Calculated properties

GdOF [R-3m] by DFT-r2SCAN -> mean onsite force constant of the gadolinium atoms 227 N/m, mean onsite force constant of the oxygen atoms 171 N/m, mean onsite force constant of the fluorine atoms 92 N/m
trigonal RuCoBaO6 [P312] by r²SCAN+U -> mean onsite force constant of the barium atoms 73 N/m, mean onsite force constant of the cobalt atoms 477 N/m, mean onsite force constant of the ruthenium atoms 633 N/m, mean onsite force constant of the oxygen atoms 219 N/m
orthorhombic Sn3O4 [Pbam] by DFT-r2SCAN -> mean onsite force constant of the tin atoms 231 N/m, mean onsite force constant of the oxygen atoms 167 N/m
trigonal TiBr2 [P-3m1] by r²SCAN+U+rVV10 -> mean onsite force constant of the titanium atoms 110 N/m, mean onsite force constant of the bromine atoms 75 N/m
rhombohedral AuRbF6 [R-3] by DFT-r2SCAN -> mean onsite force constant of the rubidium atoms 30 N/m, mean onsite force constant of the gold atoms 1010 N/m, mean onsite force constant of the fluorine atoms 159 N/m
monoclinic RhLi4SbO6 [C2] by DFT-r2SCAN -> mean onsite force constant of the lithium atoms 47 N/m, mean onsite force constant of the rhodium atoms 550 N/m, mean onsite force constant of the antimony atoms 592 N/m, mean onsite force constant of the oxygen atoms 209 N/m
triclinic Ag2AsPS4 [P1] by r²SCAN+rVV10 -> mean onsite force constant of the silver atoms 59 N/m, mean onsite force constant of the arsenic atoms 173 N/m, mean onsite force constant of the phosphorus atoms 203 N/m, mean onsite force constant of the sulfur atoms 141 N/m
monoclinic VZrSi2O7 [C2] by r²SCAN+U -> mean onsite force constant of the zirconium atoms 368 N/m, mean onsite force constant of the vanadium atoms 183 N/m, mean onsite force constant of the silicon atoms 726 N/m, mean onsite force constant of the oxygen atoms 318 N/m
AgZn2GaSe4 [I-42m] by DFT-r2SCAN -> mean onsite force constant of the silver atoms 56 N/m, mean onsite force constant of the zinc atoms 90 N/m, mean onsite force constant of the gallium atoms 157 N/m, mean onsite force constant of the selenium atoms 136 N/m
In2CrF6 [P-1] by r²SCAN+U -> mean onsite force constant of the indium atoms 210 N/m, mean onsite force constant of the chromium atoms 230 N/m, mean onsite force constant of the fluorine atoms 102 N/m
trigonal AlMgLiH6 [P321] by DFT-r2SCAN -> mean onsite force constant of the lithium atoms 48 N/m, mean onsite force constant of the magnesium atoms 104 N/m, mean onsite force constant of the aluminum atoms 244 N/m, mean onsite force constant of the hydrogen atoms 78 N/m
hexagonal Hg4OF6 [P63mc] by DFT-r2SCAN -> mean onsite force constant of the mercury atoms 138 N/m, mean onsite force constant of the oxygen atoms 197 N/m, mean onsite force constant of the fluorine atoms 61 N/m
orthorhombic PbAg2GeS4 [Ama2] by DFT-r2SCAN -> mean onsite force constant of the silver atoms 50 N/m, mean onsite force constant of the lead atoms 43 N/m, mean onsite force constant of the germanium atoms 251 N/m, mean onsite force constant of the sulfur atoms 120 N/m
γ-PbCsCl3 by r²SCAN+rVV10 -> mean onsite force constant of the cesium atoms 22 N/m, mean onsite force constant of the lead atoms 77 N/m, mean onsite force constant of the chlorine atoms 34 N/m
monoclinic SmPO4 [P21/c] by DFT-r2SCAN -> mean onsite force constant of the samarium atoms 205 N/m, mean onsite force constant of the phosphorus atoms 1023 N/m, mean onsite force constant of the oxygen atoms 342 N/m
trigonal MoWTe2Se2 [P3m1] by r²SCAN+rVV10 -> mean onsite force constant of the tungsten atoms 316 N/m, mean onsite force constant of the molybdenum atoms 301 N/m, mean onsite force constant of the tellurium atoms 182 N/m, mean onsite force constant of the selenium atoms 180 N/m
tetragonal PdK2CsF5 [P4/mbm] by DFT-r2SCAN -> mean onsite force constant of the cesium atoms 35 N/m, mean onsite force constant of the potassium atoms 45 N/m, mean onsite force constant of the palladium atoms 417 N/m, mean onsite force constant of the fluorine atoms 97 N/m
cubic AgCu4Yb [F-43m] by DFT-r2SCAN -> mean onsite force constant of the ytterbium atoms 114 N/m, mean onsite force constant of the copper atoms 101 N/m, mean onsite force constant of the silver atoms 60 N/m
tetragonal SnMnAg2S4 [I-42m] by DFT-r2SCAN -> mean onsite force constant of the silver atoms 45 N/m, mean onsite force constant of the manganese atoms 100 N/m, mean onsite force constant of the tin atoms 212 N/m, mean onsite force constant of the sulfur atoms 123 N/m
trigonal TaCoTe2 [P3m1] by r²SCAN+rVV10 -> mean onsite force constant of the cobalt atoms 217 N/m, mean onsite force constant of the tantalum atoms 237 N/m, mean onsite force constant of the tellurium atoms 140 N/m
trigonal V2SnBaO8 [P-3] by DFT-r2SCAN -> mean onsite force constant of the barium atoms 62 N/m, mean onsite force constant of the tin atoms 429 N/m, mean onsite force constant of the vanadium atoms 823 N/m, mean onsite force constant of the oxygen atoms 254 N/m
tetragonal SnGeSi2 [I-42d] by DFT-r2SCAN -> mean onsite force constant of the tin atoms 172 N/m, mean onsite force constant of the germanium atoms 188 N/m, mean onsite force constant of the silicon atoms 184 N/m
HfRuP [P-62m] by DFT-r2SCAN -> mean onsite force constant of the hafnium atoms 177 N/m, mean onsite force constant of the ruthenium atoms 186 N/m, mean onsite force constant of the phosphorus atoms 199 N/m
rhombohedral SnSc2MgO6 [R3] by DFT-r2SCAN -> mean onsite force constant of the magnesium atoms 151 N/m, mean onsite force constant of the scandium atoms 259 N/m, mean onsite force constant of the tin atoms 428 N/m, mean onsite force constant of the oxygen atoms 201 N/m
trigonal SnCa2I6 [P-31m] by r²SCAN+rVV10 -> mean onsite force constant of the calcium atoms 68 N/m, mean onsite force constant of the tin atoms 57 N/m, mean onsite force constant of the iodine atoms 45 N/m
wurtzite BeS [P63mc] by DFT-r2SCAN -> mean onsite force constant of the beryllium atoms 147 N/m, mean onsite force constant of the sulfur atoms 197 N/m
rhombohedral Nb6LuCl18 [R-3] by r²SCAN+rVV10 -> mean onsite force constant of the lutetium atoms 149 N/m, mean onsite force constant of the niobium atoms 288 N/m, mean onsite force constant of the chlorine atoms 104 N/m
hexagonal Fe6NbGe6 [P6/mmm] by DFT-r2SCAN -> mean onsite force constant of the niobium atoms 133 N/m, mean onsite force constant of the iron atoms 175 N/m, mean onsite force constant of the germanium atoms 140 N/m
triclinic C8H22Al2F2N2O8P2 [P-1] by r²SCAN+rVV10 -> mean onsite force constant of the nitrogen atoms 896 N/m, mean onsite force constant of the hydrogen atoms 231 N/m, mean onsite force constant of the aluminum atoms 493 N/m, mean onsite force constant of the carbon atoms 832 N/m, mean onsite force constant of the phosphorus atoms 1058 N/m, mean onsite force constant of the oxygen atoms 380 N/m
monoclinic NaFeSe2O8 [C2/m] by r²SCAN+U -> mean onsite force constant of the sodium atoms 36 N/m, mean onsite force constant of the iron atoms 238 N/m, mean onsite force constant of the selenium atoms 924 N/m, mean onsite force constant of the oxygen atoms 267 N/m
monoclinic SbTeSe [C2/m] by r²SCAN+rVV10 -> mean onsite force constant of the antimony atoms 95 N/m, mean onsite force constant of the tellurium atoms 75 N/m, mean onsite force constant of the selenium atoms 87 N/m
Pt3Cd [Cmmm] by DFT-r2SCAN -> mean onsite force constant of the platinum atoms 151 N/m, mean onsite force constant of the cadmium atoms 148 N/m